DFT results

| crystal | space group | system | functional | result | measured |
|---|---|---|---|---|---|
| delafossite YCuO2 | R-3m, #166 | Cu_i defect | r²SCAN with HSE06 band edges | number of unpaired electrons in the +1 charge state 0.00; number of unpaired electrons in the 0 charge state 1; number of unpaired electrons in the -1 charge state 0.00 | - |
| InSeI | P3m1, #156 | - | r²SCAN+rVV10 | ΔE_hull 0.0 meV per atom; cohesive energy 2.92 eV/atom; theoretical density 5.71 g/cc; formation energy with SOC -0.648 eV/atom | InSeI (tetragonal, I41/a): density 4.69 g/cm³ (experimental density, not X-ray) |